Calculated properties

Formula  Symmetry  System  Method  Remark  Result
hexagonal Sc2Co12P7  P-6  neutral Sc vacancy (V_{Sc}) (12-fold site), supercell size: 42 atoms  PBEsol  doubtful: the average over energy may be far from the value at the Fermi level itself, and can even change the other way  DOS near EF (about ±0.4 eV) 0.714 states/eV per atom; spin polarisation of the electronic states near the Fermi level 0.10 %
tetragonal TaNbCo5Ni  P4/mmm  neutral Ni vacancy (V_{Ni}), supercell size: 32 atoms  HSE06  -  DOS near EF (about ±0.4 eV) 0.390 states/eV per atom